First-principles data

Calculations on rhombohedral K₂GeTeO₆ (space group R3) with r2SCAN shifted to the HSE06 gap yield a n_∞ of 1.74, a high-frequency dielectric constant ε_∞ of 3.04, a RI at 589 nm of 1.77, an optical birefringence (λ → ∞) of 0.039, a birefringence at 589 nm of 0.043 and an Abbe's number of 46. Calculations on rhombohedral CsNpCl₆ (space group R3̄m) with r2SCAN+rVV10 shifted to the HSE06 gap yield a n_∞ of 1.84, a high-frequency dielectric constant ε_∞ of 3.37, a RI at 589 nm of 1.90, an optical birefringence (λ → ∞) of 0.048, a birefringence at 589 nm of 0.061 and a direct optical absorption onset E_onset at 1 μm⁻¹ of 3.23 eV. Experimentally, Hg3OCl4 (P213) has a refractive index of 2.001 (at 589 nm). With r2SCAN shifted to the HSE06 gap, we obtain for cubic Hg₃OCl₄ (space group P2₁3) a n_∞ of 1.99, a high-frequency dielectric constant ε_∞ of 3.95, a RI at 589 nm of 2.05, an Abbe's number of 19, a direct optical absorption onset E_onset at 1 μm⁻¹ of 3.31 eV and a theoretical E_onset − E_g of 0.54 eV. Calculations on Cd5Ga2Se8 (space group I-4m2) with r2SCAN+rVV10 shifted to the HSE06 gap yield a n_∞ of 2.53, a high-frequency dielectric constant ε_∞ of 6.40, a RI at 589 nm of 2.81, an optical birefringence (λ → ∞) of 0.006, a birefringence at 589 nm of 0.057 and a direct optical absorption onset E_onset at 1 μm⁻¹ of 1.83 eV. Calculations on Rb2BaMgCl6 (space group P21/c) with r2SCAN+rVV10 shifted to the HSE06 gap yield a n_∞ of 1.64, a high-frequency dielectric constant ε_∞ of 2.68, a RI at 589 nm of 1.66, an optical birefringence (λ → ∞) of 0.002, a birefringence at 589 nm of 0.003 and an Abbe's number of 48. With r2SCAN shifted to the HSE06 gap, we obtain for monoclinic Pb₄EuSb₃O₁₃ (space group Cm) a n_∞ of 2.06, a high-frequency dielectric constant ε_∞ of 4.26, a RI at 589 nm of 2.12, an optical birefringence (λ → ∞) of 0.015, a birefringence at 589 nm of 0.022 and a direct optical absorption onset E_onset at 1 μm⁻¹ of 2.92 eV. Calculations on orthorhombic CuIrSiS₄ (space group Imma) with r2SCAN shifted to the HSE06 gap yield a n_∞ of 3.04, a high-frequency dielectric constant ε_∞ of 9.27, a RI at 589 nm of 3.45, an optical birefringence (λ → ∞) of 0.087, a birefringence at 589 nm of 0.048 and a direct optical absorption onset E_onset at 1 μm⁻¹ of 2.18 eV. With r2SCAN+rVV10 shifted to the HSE06 gap, we obtain for orthorhombic Ta₃I₇ (space group Cmce) a n_∞ of 2.84, a high-frequency dielectric constant ε_∞ of 8.05, a RI at 589 nm of 2.02, an optical birefringence (λ → ∞) of 0.130, a birefringence at 589 nm of 1.965 and a direct optical absorption onset E_onset at 1 μm⁻¹ of 1.33 eV. With r2SCAN+rVV10 shifted to the HSE06 gap, we obtain for Ba2CuO2I (space group P21/m) a n_∞ of 1.90, a high-frequency dielectric constant ε_∞ of 3.60, a RI at 589 nm of 1.95, an optical birefringence (λ → ∞) of 0.037, a birefringence at 589 nm of 0.048 and an Abbe's number of 23. Calculations on tetragonal PbAlF₅ (space group I4/m) with r2SCAN shifted to the HSE06 gap with spin–orbit coupling yield a n_∞ of 1.63, a high-frequency dielectric constant ε_∞ of 2.65, a RI at 589 nm of 1.65, an optical birefringence (λ → ∞) of 0.013, a birefringence at 589 nm of 0.013 and an Abbe's number of 46. With r2SCAN+rVV10 shifted to the HSE06 gap, we obtain for monoclinic CsRb₃Ag₂Sb₂ (space group Pm) a n_∞ of 2.59, a high-frequency dielectric constant ε_∞ of 6.68, a RI at 589 nm of 3.29, an optical birefringence (λ → ∞) of 0.398, a birefringence at 589 nm of 0.748 and a direct optical absorption onset E_onset at 1 μm⁻¹ of 2.08 eV. Calculations on triclinic C₇H₆AgF₃N₂O₂ (space group P1̄) with r2SCAN+rVV10 shifted to the HSE06 gap yield a n_∞ of 1.71, a high-frequency dielectric constant ε_∞ of 2.92, a RI at 589 nm of 1.74, an optical birefringence (λ → ∞) of 0.267, a birefringence at 589 nm of 0.294 and an Abbe's number of 28.